r2SCAN (on a learned potential's structures, which DFT didn't relax again where its forces were small, with any size correction from that potential's own relaxations) gives In2 Mg3 O12 Si3 in Ia-3d, #230 (remark: here with no correction for the supercell's size) a lowest energy barrier for long-range migration of interstitial Cu of 0.3 eV. rVV10 gives Mo3 Nb1 S4 Se2 Te2 in P3m1, #156 a K_0 of 50 GPa. r2SCAN predicts that Ir4 Na1 S8 in Cm, #8 has a mean net atomic charge of Na from Bader analysis of 0.87 e, a mean net atomic charge of Ir from Bader analysis of 0.61 e and a mean net atomic charge of S from Bader analysis of -0.41 e. r2SCAN + spin-orbit coupling predicts that valence-band holes in N3 P1 Sr2 in Cmce, #64 has a Seebeck coefficient at 900 K and a carrier concentration of 1e+18 cm⁻³ of 718 uV/K, a Seebeck coefficient at 900 K and a carrier concentration of 1e+19 cm⁻³ of 520 uV/K, a Seebeck coefficient at 900 K and a carrier concentration of 1e+20 cm⁻³ of 325 uV/K and a Seebeck coefficient at 900 K and a carrier concentration of 1e+21 cm⁻³ of 148 uV/K. r2SCAN+rVV10 predicts that Rb2USb2Se6 in C2/m has a mean net atomic charge of Rb from Bader analysis of 0.81 e, a mean net atomic charge of U from Bader analysis of 1.97 e, a mean net atomic charge of Sb from Bader analysis of 1.08 e and a mean net atomic charge of Se from Bader analysis of -0.96 e. r2SCAN predicts that fluorine at an interstitial site in Si3 Y4 in I-43d, #220 has a binding energy E_b of one inserted F atom of 3.74 eV, a ΔV on adding one F atom of 10.6 Å³ and a M_tot(host cell + one F atom) − M_tot(host cell) of 0.00 Bohr magnetons. TPSS predicts that In2 Rb1 Se4 Tl1 in P-6m2, #187 (biaxially strained by -1% in the (10-10) plane) has a calculated min. direct gap of 1.138 eV. r2SCAN gives Cu7 Ni2 in P-31m, #162 an incompressibility K of 176 GPa. Experiment gives Mg3Sb2 (P-3m1) a density of 4.09 g/cm³. r2SCAN predicts that Mg3Sb2 in P-3m1 has a ρ of 4.02 g/cm^3, an energy relative to the most stable decomposition products of 21 meV per atom and a cohesive energy (E_coh) of 2.54 eV atom⁻¹. r2SCAN predicts that Ga1 Li1 O4 Zn2(120) in Pmn21, #31 has a surface energy of 1.12 J/m2. HSE06 gives Be2 Cr1 F8 Tl1 in R-3, #148 a calculated direct band gap of 5.06 eV and a calculated band gap with SOC of 5.00 eV. r2SCAN predicts that beta-AgAlO2(110) has a surface energy of 1.16 J/m2. PBEsol gives Ba4SiGe3O12 in P1 an aggregate compressional wave velocity V_P of 4.289 km s⁻¹, a S-wave velocity of the polycrystalline material of 2.307 km s⁻¹ and a θ_D from the mean sound velocity of 301.2 K. r2SCAN+U+rVV10 predicts that KScCrBr6 in C2/c has a magnetic moment of 0.44 μ_B/atom. r2SCAN+U gives Cr1 O6 Ta2 in P21/c, #14 a magnetic moment of 0.00 μ_B/atom. r2SCAN gives Au1 Fe1 Zn1 in P4/nmm, #129 a DOS(E_F) (with SOC) of 0.37 per eV per atom.